{"compound": "Co2 Sb3", "space_group": "R-3c, #167", "method": "PBEsol", "cell volume (hexagonal axes) [Å³]": 559.8, "number of atoms in the cell": 30, "volume per atom [Å³]": 18.66}
{"compound": "Au1 Pt1 Zn1", "space_group": "I4mm, #107", "method": "SCAN", "cell volume [Å³]": 89.65, "number of atoms in the cell": 6}
{"compound": "Al5 Pt1 Ti1 W1", "space_group": "Pmm2, #25", "method": "AM05", "cell volume (Z = 1) [Å³]": 119.7, "volume per atom [Å³]": 14.96}
{"compound": "tetragonal K₂ReCl₆", "space_group": "P4/mnc, #128", "method": "r2SCAN+rVV10", "cell volume [Å³]": 461.2, "number of formula units Z": 2}
{"compound": "Ba1 F9 Li1 Mg1 Pb2", "space_group": "Cm, #8", "method": "HSE06", "cell volume (Z = 2) [Å³]": 390.6}
{"compound": "Pt4S6SeTe", "space_group": "P3m1", "method": "r2SCAN+rVV10", "cell volume [Å³]": 237.0, "number of formula units Z": 1}
{"compound": "In3 Mg8", "space_group": "C2/m, #12", "method": "r²SCAN", "cell volume [Å³]": 491.0, "number of formula units Z": 2}
{"compound": "MoIrGe", "space_group": "F-43m", "method": "LDA", "cell volume [Å³]": 200.9, "number of atoms in the cell": 12}
{"compound": "B1 Ni1 O3 Rb1", "space_group": "P2₁2₁2₁, #19", "method": "PBE+U", "cell volume (Z = 4) [Å³]": 342.7, "volume per atom [Å³]": 14.28}
{"compound": "In1 N2 Sc1", "space_group": "P4/mmm, #123", "method": "WC", "cell volume [Å³]": 47.91, "number of formula units Z": 1, "volume per atom [Å³]": 11.98}
{"compound": "Al1 Hf1 Nb1 O6", "space_group": "P4₂nm, #102", "method": "r²SCAN", "cell volume (18 atoms) [Å³]": 198.4, "volume per atom [Å³]": 11.02}
{"compound": "Ge1 Mg1 Pb2 Te4", "space_group": "Cmmm, #65", "method": "r²SCAN", "cell volume (Z = 2) [Å³]": 499.5}